First-principles data

L12 Fe3Ga (Pm-3m), +3% shear strain between [001] and [110]
functional: r²SCAN
remark: without LO-TO splitting
highest-frequency Γ mode without LO–TO splitting: 311 1/cm

Na2Zn2O3 (P43212)
functional: r²SCAN
single-axis rms displacement u_rms (Na, 0 K): 0.065 Å
single-axis rms displacement u_rms (Zn, 0 K): 0.043 Å
single-axis rms displacement u_rms (O, 0 K): 0.061 Å

NbV3Cr4 (P4/mmm, #123)
functional: r²SCAN
CIE L*: 79
a* (CIELAB colour): -1
CIELAB b*: -4
CIELAB chroma C*: 4

zinc-blende CdTe (F-43m, #216), As_Te-P_Te
functional: HSE
E_bind (As_Te^{-} + P_Te^{-} ⇌ (As_Te–P_Te)^{2-}, positive = bound): -0.31 eV

YCrO3 (Pnma, #62)
functional: r2SCAN+U
electric field gradient Vzz at Y: -7.41 ×10²¹ V/m²
electric field gradient asymmetry η at the yttrium nucleus: 0.27
electric field gradient Vzz at Cr: 0.80 ×10²¹ V/m²
electric field gradient asymmetry η at the chromium nucleus: 0.76
absolute value of eQV_zz/h at the chromium nucleus: 2.91 MHz
highest Cr NQR frequency: 1.59 MHz

a-LaZrON (20.8 at.% La, 18.5 at.% Zr, 45.5 at.% O and 15.2 at.% N)
functional: r2SCAN+rVV10
remark: a learned potential made the glass
ρ: 5.912 g/cc
Young's modulus: 98.085 GPa
average cation coordination number: 6.110
mean bond length ⟨d⟩: 2.338 Å
energy of formation ΔEf: -3.140 eV atom⁻¹

Br2ICl (C2/m, #12), under biaxial strain of +3% in the (001) plane
functional: r2SCAN+D3(BJ)
remark: doubtful: it relaxed to a cell whose proportions differ from the given one's by over 8%
cell volume per atom: 33.6 Å³/atom

Ru2P2Se (P2_1, #4)
functional: r2SCAN+rVV10
remark: the magnetic order is undecided
largest site-resolved magnetic moment: 0.19 μB
μ0M: 0.00 T
magnitude of the spin polarisation P at the Fermi energy: 0.00 %
energy advantage of parallel spin alignment over the best alternative arrangement: -1 meV per magnetic atom

AgTcF6 (R-3, #148)
functional: r²SCAN
μ0M: 0.20 T
spin polarization ratio at the Fermi level: 100 %

Ta4Mo3 (R3m, #160), (11-20) slab, 6.8 Å slab
functional: GGA-PBEsol
E_vac − EF: 4.75 eV

ScZr2Zn6, (10-10)-cut slab, film thickness ca. 13 Å, Miller–Bravais indices {11-20} in the hexagonal parent, Li substitution at the outermost Zn positions
functional: HISS
theoretical band-gap energy: 0.00 eV

CsRb3Pt2Sb4 (Amm2)
functional: HSE
theoretical band-gap energy: 1.21 eV